{"compound": "PbTm2S4", "space_group": "Pnma", "method": "r²SCAN", "mean Bader effective charge Q_B of Pb [e]": 1.16, "mean Bader effective charge Q_B of Tm [e]": 1.99, "mean Bader effective charge Q_B of S [e]": -1.29}